First-principles data

## Zr3TeS3Se2 [Cm, #8]
rVV10 results
unit-cell volume (18 atoms): 466.5 Å³

## Hg2CdSeTe2 [P3m1, #156]
WC results
conventional cell volume (6 atoms): 196.6 Å³

## BaTa26W20As4 [P4/mmm, #123]
r²SCAN+rVV10 results
unit cell volume: 898.1 Å³
number of atoms in the cell: 51
volume per atom: 17.61 Å³

## ZrSnPt3Se10 [P3m1, #156]
rVV10 results
unit cell volume (15 atoms): 354.7 Å³

## Sc2AlBiO6 [R3]
PET-MAD-S 1.6 (machine-learned potential) results
cell volume (hexagonal axes, 30 atoms): 346.3 Å³
volume per atom: 11.54 Å³

## Na2Li3CoO4 [Pnnm, #58]
r²SCAN+U results
unit cell volume (40 atoms): 418.0 Å³

## CsZr3CoP2S2 [R-3m, #166]
r2SCAN results
conventional cell volume (hexagonal axes): 1086 Å³
number of formula units Z: 6

## TiV2N3 [I4/mmm, #139]
PET-MAD-S 1.6 (machine-learned potential) results
conventional cell volume (Z = 2): 107.7 Å³